Simulation summary

r2SCAN meta-GGA run on InPt6Sm (P4/mmm) finished: volume of the unit cell (Z = 2) = 271.8 Å³, volume per atom = 16.99 Å³
DFT-LDA run on NaIn (Fd-3m) finished: unit cell volume = 364.5 Å³, number of formula units Z = 8, volume per atom = 22.78 Å³
SevenNet-0 (machine-learned potential) run on PbSnO2Te (I4mm) finished: unit cell volume = 200.7 Å³, number of formula units Z = 2, volume per atom = 20.07 Å³
DFT (PBE) run on Co2Fe3 (Pnma) finished: unit cell volume = 230.8 Å³, number of formula units Z = 4, volume per atom = 11.54 Å³